DFT (r2SCAN) predicts that Al1 Cu1 Zr1 (Imma) has a unit cell volume (12 atoms) of 194.9 Å³. DFT (r2SCAN) predicts that Cd1 Te1 (Pnma) has a volume of the conventional unit cell of 279.2 Å³, a number of atoms in the cell of 8 and a volume per atom of 34.90 Å³. DFT-PBEsol predicts that Ca23 O32 Sn4 Zn1 (Cmmm) has a volume of the conventional unit cell of 1685 Å³ and a number of atoms in the cell of 120. DFT-PBE predicts that B2 CoGa (Pm-3m) has a unit cell volume of 23.94 Å³ and a number of atoms in the cell of 2.